First-principles data

Calculations on Sc3Pb [P63/mmc, no. 194] with HSE06 yield a unit cell volume (8 atoms) of 189.1 Å³. With PBE, we obtain for cubic CdTe a unit cell volume (8 atoms) of 286.9 Å³.